Simulation summary

We ran PBEsol on GaInCu2O4 in R-3m and found that its arithmetic mean of the Voigt and Reuss shear moduli is 44.08 GPa, its aggregate Young's modulus Y (VRH) is 120.2 GPa, its elastic tensor component C11 is 188.2 GPa, its elastic tensor component C12 is 86.73 GPa and its elastic tensor component C13 is 111.9 GPa.
We ran MACE-MPA-0 (machine-learned potential) on La2PtGa10 in I4/mmm and found that its arithmetic mean of the Voigt and Reuss shear moduli is 31.09 GPa, its aggregate Young's modulus Y (VRH) is 81.69 GPa, its elastic tensor component C11 is 110.9 GPa, its elastic tensor component C12 is 50.98 GPa, its elastic tensor component C13 is 55.49 GPa and its elastic tensor component C33 is 112.8 GPa.
When TlLuSe2 in R-3m is calculated with PET-OMat-S (machine-learned potential), the arithmetic mean of the Voigt and Reuss shear moduli is 23.66 GPa, the aggregate Young's modulus Y (VRH) is 59.56 GPa, the elastic tensor component C11 is 74.46 GPa, the elastic tensor component C12 is 21.63 GPa, the elastic tensor component C13 is 26.20 GPa and the elastic tensor component C33 is 72.89 GPa.
We ran PET-MAD-S 1.6 (machine-learned potential) on WZr2Ge2 in P4/mbm and found that its arithmetic mean of the Voigt and Reuss shear moduli is 99.35 GPa, its aggregate Young's modulus Y (VRH) is 241.7 GPa, its elastic tensor component C11 is 292.9 GPa, its elastic tensor component C12 is 88.99 GPa, its elastic tensor component C13 is 79.65 GPa and its elastic tensor component C33 is 212.4 GPa.
We ran SevenNet-0 (machine-learned potential) on Li2SiF6 in P-31m and found that its arithmetic mean of the Voigt and Reuss shear moduli is 40.20 GPa, its aggregate Young's modulus Y (VRH) is 97.32 GPa, its elastic tensor component C11 is 104.6 GPa, its elastic tensor component C12 is 28.03 GPa, its elastic tensor component C13 is 25.69 GPa and its elastic tensor component C33 is 139.8 GPa.
When HgMgZnS3 in Cm is calculated with PBEsol, the arithmetic mean of the Voigt and Reuss shear moduli is 19.90 GPa, the aggregate Young's modulus Y (VRH) is 54.03 GPa, the ω_max(Γ) of the simulation cell is 355.0 cm-1, the mixing enthalpy with respect to R3m HgZn2S3 and R3m HgMg2S3 is 5.420 meV per atom, the Poisson's ratio ν_H in the Hill approximation is 0.358 and the isotropic aggregate V_P is 4.328 km s⁻¹.
We ran PET-OMat-S (machine-learned potential) on Cu2AgAu3 in P4/mmm and found that its arithmetic mean of the Voigt and Reuss shear moduli is 26.41 GPa, its aggregate Young's modulus Y (VRH) is 74.07 GPa, its elastic tensor component C11 is 149.4 GPa, its elastic tensor component C12 is 106.9 GPa, its elastic tensor component C13 is 121.7 GPa and its elastic tensor component C33 is 137.8 GPa.
When PdSrP in P63/mmc is calculated with PET-OMAD-S (machine-learned potential), the arithmetic mean of the Voigt and Reuss shear moduli is 34.03 GPa, the aggregate Young's modulus Y (VRH) is 89.01 GPa, the elastic tensor component C11 is 151.1 GPa, the elastic tensor component C12 is 89.98 GPa, the elastic tensor component C13 is 37.52 GPa and the elastic tensor component C33 is 99.88 GPa.
When SiWO5 in C2/c is calculated with SevenNet-0 (machine-learned potential), the arithmetic mean of the Voigt and Reuss shear moduli is 43.65 GPa, the aggregate Young's modulus Y (VRH) is 108.5 GPa, the Poisson's ratio ν_H in the Hill approximation is 0.243, the isotropic aggregate V_P is 4.980 km s⁻¹, the transverse acoustic velocity v_T in polycrystalline form is 2.901 km s⁻¹ and the Debye temperature from elastic constants is 403.9 K.
We ran SevenNet-l3i5 (machine-learned potential) on SnCa4GeSe6 in C2/m and found that its arithmetic mean of the Voigt and Reuss shear moduli is 25.21 GPa, its aggregate Young's modulus Y (VRH) is 63.61 GPa, its Poisson's ratio ν_H in the Hill approximation is 0.262, its isotropic aggregate V_P is 4.256 km s⁻¹, its transverse acoustic velocity v_T in polycrystalline form is 2.417 km s⁻¹ and its Debye temperature from elastic constants is 268.4 K.
When K2O in Pnma is calculated with BEEF-vdW, the arithmetic mean of the Voigt and Reuss shear moduli is 10.35 GPa, the aggregate Young's modulus Y (VRH) is 26.78 GPa, the Poisson's ratio ν_H in the Hill approximation is 0.294, the isotropic aggregate V_P is 3.865 km s⁻¹ and the transverse acoustic velocity v_T in polycrystalline form is 2.089 km s⁻¹.
We ran SevenNet-0 (machine-learned potential) on LaMg2Ba in Fm-3m and found that its arithmetic mean of the Voigt and Reuss shear moduli is 7.93 GPa, its aggregate Young's modulus Y (VRH) is 21.35 GPa, its elastic tensor component C11 is 27.17 GPa, its elastic tensor component C12 is 21.16 GPa, its elastic tensor component C44 is 14.83 GPa and its Poisson's ratio ν_H in the Hill approximation is 0.346.
When PtCuSb in F-43m is calculated with PET-MAD-S 1.6 (machine-learned potential), the arithmetic mean of the Voigt and Reuss shear moduli is 9.72 GPa, the aggregate Young's modulus Y (VRH) is 28.40 GPa, the elastic tensor component C11 is 128.0 GPa, the elastic tensor component C12 is 114.2 GPa, the elastic tensor component C44 is 12.24 GPa and the Poisson's ratio ν_H in the Hill approximation is 0.460.
We ran Stillinger-Weber (force field) on ZnHgCdS3 in Pmm2 and found that its arithmetic mean of the Voigt and Reuss shear moduli is 26.84 GPa, its aggregate Young's modulus Y (VRH) is 71.13 GPa, its Poisson's ratio ν_H in the Hill approximation is 0.325, its isotropic aggregate V_P is 4.268 km s⁻¹, its transverse acoustic velocity v_T in polycrystalline form is 2.173 km s⁻¹ and its Debye temperature from elastic constants is 254.5 K.
When Zn2Ca3Sr3 in Pmm2 is calculated with PET-OMat-S (machine-learned potential), the arithmetic mean of the Voigt and Reuss shear moduli is 11.54 GPa, the aggregate Young's modulus Y (VRH) is 28.42 GPa, the total-energy difference E − E(ordered Pmma) is 0.904 meV per atom, the Poisson's ratio ν_H in the Hill approximation is 0.231, the isotropic aggregate V_P is 3.408 km s⁻¹ and the transverse acoustic velocity v_T in polycrystalline form is 2.016 km s⁻¹.
We ran PBEsol on KSeO2Cl in P21/m and found that its arithmetic mean of the Voigt and Reuss shear moduli is 3.93 GPa, its aggregate Young's modulus Y (VRH) is 10.55 GPa, its Poisson's ratio ν_H in the Hill approximation is 0.341, its isotropic aggregate V_P is 2.446 km s⁻¹ and its transverse acoustic velocity v_T in polycrystalline form is 1.201 km s⁻¹.
We ran PET-OMAD-S (machine-learned potential) on Zn4CuPd in C2/m and found that its arithmetic mean of the Voigt and Reuss shear moduli is 42.80 GPa, its aggregate Young's modulus Y (VRH) is 115.1 GPa, its Poisson's ratio ν_H in the Hill approximation is 0.344, its isotropic aggregate V_P is 4.469 km s⁻¹, its transverse acoustic velocity v_T in polycrystalline form is 2.178 km s⁻¹ and its Debye temperature from elastic constants is 308.0 K.
We ran PBEsol on RbMgAgTe2 in I-4m2 and found that its arithmetic mean of the Voigt and Reuss shear moduli is 10.90 GPa, its aggregate Young's modulus Y (VRH) is 28.25 GPa, its elastic tensor component C11 is 53.31 GPa, its elastic tensor component C12 is 9.06 GPa and its elastic tensor component C13 is 12.65 GPa.
When CaNiF6 in R-3 is calculated with PBEsol+U, the arithmetic mean of the Voigt and Reuss shear moduli is 21.02 GPa, the aggregate Young's modulus Y (VRH) is 55.85 GPa, the elastic tensor component C11 is 85.70 GPa, the elastic tensor component C12 is 34.66 GPa and the elastic tensor component C13 is 41.42 GPa.
We ran PET-OMat-S (machine-learned potential) on Al7P2As3Sb2 in R3m and found that its arithmetic mean of the Voigt and Reuss shear moduli is 35.70 GPa, its aggregate Young's modulus Y (VRH) is 90.06 GPa, its elastic tensor component C11 is 113.7 GPa, its elastic tensor component C12 is 37.77 GPa, its elastic tensor component C13 is 33.22 GPa and its elastic tensor component C33 is 130.7 GPa.
When Cu10AgAu in C2/m is calculated with MACE-MPA-0 (machine-learned potential), the arithmetic mean of the Voigt and Reuss shear moduli is 43.73 GPa, the aggregate Young's modulus Y (VRH) is 117.7 GPa, the ω_max(Γ) of the simulation cell is 224.0 cm-1, the mixing enthalpy with respect to Cmmm Cu5Au and Cmmm Cu5Ag is -0.795 meV per atom, the Poisson's ratio ν_H in the Hill approximation is 0.345 and the isotropic aggregate V_P is 4.313 km s⁻¹.
When Pd2Y3 in P4/mbm is calculated with SevenNet-l3i5 (machine-learned potential), the arithmetic mean of the Voigt and Reuss shear moduli is 8.08 GPa, the aggregate Young's modulus Y (VRH) is 23.36 GPa, the elastic tensor component C11 is 79.30 GPa, the elastic tensor component C12 is 71.35 GPa, the elastic tensor component C13 is 68.18 GPa and the elastic tensor component C33 is 71.12 GPa.
We ran EAM (force field) on Al8NiTi2 in P4/mmm and found that its arithmetic mean of the Voigt and Reuss shear moduli is 19.27 GPa, its aggregate Young's modulus Y (VRH) is 52.64 GPa, its elastic tensor component C11 is 85.77 GPa, its elastic tensor component C12 is 56.47 GPa, its elastic tensor component C13 is 55.63 GPa and its elastic tensor component C33 is 82.50 GPa.
We ran PET-MAD-S 1.6 (machine-learned potential) on HgPbNa2Cl6 in R3 and found that its arithmetic mean of the Voigt and Reuss shear moduli is 7.58 GPa, its aggregate Young's modulus Y (VRH) is 20.81 GPa, its elastic tensor component C11 is 37.80 GPa, its elastic tensor component C12 is 23.42 GPa, its elastic tensor component C13 is 21.75 GPa and its elastic tensor component C33 is 35.64 GPa.
We ran MACE-MPA-0 (machine-learned potential) on InAl3BAs5 in Cm and found that its arithmetic mean of the Voigt and Reuss shear moduli is 31.19 GPa, its aggregate Young's modulus Y (VRH) is 81.88 GPa, its Poisson's ratio ν_H in the Hill approximation is 0.313, its Vickers hardness (empirical model) is 4.709 GPa, its isotropic aggregate V_P is 5.165 km s⁻¹ and its transverse acoustic velocity v_T in polycrystalline form is 2.697 km s⁻¹.
We ran SevenNet-l3i5 (machine-learned potential) on ScTiBr6 in R-3 and found that its arithmetic mean of the Voigt and Reuss shear moduli is 16.60 GPa, its aggregate Young's modulus Y (VRH) is 38.68 GPa, its elastic tensor component C11 is 36.63 GPa, its elastic tensor component C12 is 1.83 GPa, its elastic tensor component C13 is 14.08 GPa and its elastic tensor component C33 is 46.54 GPa.
When ScAuS2 in R-3m is calculated with MACE-MPA-0 (machine-learned potential), the arithmetic mean of the Voigt and Reuss shear moduli is 24.63 GPa, the aggregate Young's modulus Y (VRH) is 66.37 GPa, the elastic tensor component C11 is 81.24 GPa, the elastic tensor component C12 is 36.27 GPa, the elastic tensor component C13 is 66.29 GPa and the elastic tensor component C33 is 275.2 GPa.
We ran PET-MAD-S 1.6 (machine-learned potential) on ZrCdN2 in I41/amd and found that its arithmetic mean of the Voigt and Reuss shear moduli is 85.29 GPa, its aggregate Young's modulus Y (VRH) is 220.0 GPa, its elastic tensor component C11 is 328.3 GPa, its elastic tensor component C12 is 168.2 GPa, its elastic tensor component C13 is 124.4 GPa and its elastic tensor component C33 is 180.9 GPa.
We ran Stillinger-Weber (force field) on Zn5HgSe3Te3 in P3m1 and found that its arithmetic mean of the Voigt and Reuss shear moduli is 25.62 GPa, its aggregate Young's modulus Y (VRH) is 67.98 GPa, its elastic tensor component C11 is 108.7 GPa, its elastic tensor component C12 is 52.80 GPa, its elastic tensor component C13 is 42.52 GPa and its elastic tensor component C33 is 97.86 GPa.
When Ag2Cs4PAs in Amm2 is calculated with PET-MAD-S 1.6 (machine-learned potential), the arithmetic mean of the Voigt and Reuss shear moduli is 8.64 GPa, the aggregate Young's modulus Y (VRH) is 22.33 GPa, the Poisson's ratio ν_H in the Hill approximation is 0.292, the isotropic aggregate V_P is 2.443 km s⁻¹, the transverse acoustic velocity v_T in polycrystalline form is 1.324 km s⁻¹ and the Debye temperature from elastic constants is 133.3 K.
We ran PET-OMat-S (machine-learned potential) on AgCu6 in Immm and found that its arithmetic mean of the Voigt and Reuss shear moduli is 38.23 GPa, its aggregate Young's modulus Y (VRH) is 104.5 GPa, its Poisson's ratio ν_H in the Hill approximation is 0.366, its isotropic aggregate V_P is 4.453 km s⁻¹, its transverse acoustic velocity v_T in polycrystalline form is 2.045 km s⁻¹ and its Debye temperature from elastic constants is 294.1 K.
When Al3In2As4Sb in R3m is calculated with PBEsol, the arithmetic mean of the Voigt and Reuss shear moduli is 31.18 GPa, the aggregate Young's modulus Y (VRH) is 79.87 GPa, the elastic tensor component C11 is 107.9 GPa, the elastic tensor component C12 is 39.36 GPa and the elastic tensor component C13 is 33.62 GPa.